Calculated properties

We ran r²SCAN+SOC on orthorhombic intermetallic CaIrIn4 in Pmma and found that its DOS near EF (about ±0.4 eV) is 0.253 states/eV per atom.

When CePd5Al2 in I4/mmm is calculated with DFT-r2SCAN, the shear modulus is 52 GPa and the Young's modulus of elasticity is 138 GPa.

We ran DFT-r2SCAN on rhombohedral Cu3VTe3S in R3m (600 K) and found that its κ_lat (a axis) is 3.0 W/m-K, its lattice thermal conductivity κl in the b direction is 3.0 W/m-K and its lattice thermal conductivity along the c axis is 3.0 W/m-K.

We ran DFT-r2SCAN on HfTi2NiCu2Al3 in Amm2 and found that its compression modulus is 144 GPa.

We ran DFT-r2SCAN on Ca6N3Br2F in P-3m1 and found that its electron eff. mass (ab plane) is 0.59 m_0 and its effective electron mass in the c direction is 1.2 m_0.

We ran DFT-HSE06 on vanadium-site Mo in wolframite-type indium vanadate in P2/c (remark: further charges may be stable) and found that its (+/0) thermodynamic transition level above the valence band edge is 2.30 eV and its (+/0) thermodynamic transition level below the conduction band edge is 0.74 eV.

We ran DFT-HSE06 on O on P's site in In3AsP2 in Cc (site 4a at 0.38 0.42 0.13) and found that its (+/0) thermodynamic transition level above the valence band edge is 1.07 eV and its (+/0) thermodynamic transition level below the conduction band edge is 0.00 eV.

Measurements on NiTe (NiAs type, P63/mmc) find a formation enthalpy of -8.52 kcal/mol (298 K). When NiTe in P4/nmm is calculated with r²SCAN+rVV10, the enthalpy of formation is -0.17 eV atom⁻¹.

When half-Heusler MnIrSn is calculated with optB86b-vdW, the enthalpy of formation is -0.08 eV atom⁻¹.

We ran r²SCAN+SOC on cubic intermetallic TaCu3 in Fm-3m and found that its cell volume per atom is 13.0 A^3/atom.

When KLaTiO4 in P4/nmm is calculated with DFT-r2SCAN, the me* is 0.91 m_0.

We ran DFT-r2SCAN on a random alloy of Cu2Zn0.5Co0.5GeS4 in I-42m and found that its enthalpy of mixing is 0.1 meV/atom, its mixing enthalpy interaction parameter is 0.004 eV per shared site, its net spin magnetization is 0.00 μ_B/atom, its calculated density is 4.42 g cm⁻³ and its relative volume of mixing ΔV_mix/V_Vegard is -0.1 %.

When tetragonal intermetallic NiCu5In2 in P4/mmm is calculated with DFT-r2SCAN, the hyperbolic spectral bandwidth Δ(ħω) is 0.00 eV and the average imaginary part of the interband relative permittivity (800–2500 nm) is 13.

We ran r²SCAN+rVV10 on monoclinic cesium magnesium plutonium sulfide (Cs2MgPu2S6) in C2/m and found that its magnetic moment is 0.73 μ_B/atom.

We ran rVV10 on monoclinic C31H19N3 in Cc ((001) biaxial strain, ε = -1%) and found that its reciprocal of the direction-averaged inverse hole effective mass is 3.803 m_0, its energy relative to the unstrained structure is 0.076 meV/atom and its half-trace of the in-plane stress tensor (compression negative) is -0.103 GPa.

When tetragonal francium copper fluoride (FrCuF4) in P4/mbm is calculated with r²SCAN shifted to the HSE06 gap, the real part of the refractive index at 589 nm with the electric field perpendicular to c is 1.90 and the c-axis refractive index at 589 nm is 1.76.